Compound, Symmetry, Method, Result
BiMnSbS4, No. 36, r2SCAN+rVV10, cell volume V (Z = 4) 653.0 Å³
ZrNb3N4, No. 221, DFT (PBE), unit-cell volume 88.84 Å³; number of atoms in the cell 8; volume per atom 11.11 Å³
HP3-SiS2, -, PBE+D3(BJ), unit cell volume (Z = 4) 254.2 Å³; volume per atom 21.18 Å³
ordered In0.5Ga0.5As, No. 160, HISS, "unit cell volume (hexagonal axes, 24 atoms) 603.3 Å³"
CuPb5, No. 123, BEEF-vdW, volume of the conventional unit cell (Z = 1) 177.7 Å³; volume per atom 29.62 Å³
Co2IrO4, No. 74, r2SCAN+U, cell volume V 622.2 Å³; number of atoms in the cell 56
Sc3ZrPd2, No. 123, DFT (PBEsol), unit-cell volume 114.6 Å³; number of atoms in the cell 6
Ga6N2P2BiSb, No. 1, PET-OMat-S (machine-learned potential), unit cell volume (12 atoms) 240.0 Å³
CdInGaGeN4, No. 82, hybrid DFT (HSE06), volume of the unit cell 210.2 Å³; number of atoms in the cell 16; volume per atom 13.14 Å³
Li3Ge, No. 225, r2SCAN+D3(BJ), volume of the unit cell (Z = 4) 231.8 Å³
NiAgPt5, No. 160, DFT (PBEsol), "cell volume V (hexagonal axes, 21 atoms) 307.8 Å³; volume per atom 14.66 Å³"
AlWO4, No. 65, r2SCAN+U, conventional cell volume 120.7 Å³; number of atoms in the cell 12
AuZnIn, No. 216, DFT (r2SCAN), volume of the conventional unit cell (12 atoms) 250.1 Å³; volume per atom 20.85 Å³
Cs2Cr7S8, No. 12, DFT (r2SCAN), volume of the conventional unit cell (34 atoms) 870.7 Å³
NbNiCu2, No. 59, DFT (r2SCAN), unit cell volume (Z = 2) 102.3 Å³; volume per atom 12.79 Å³
Al4NP2Sb, P3m1, PET-OMat-S (machine-learned potential), volume of the conventional unit cell (Z = 1) 159.4 Å³; volume per atom 19.93 Å³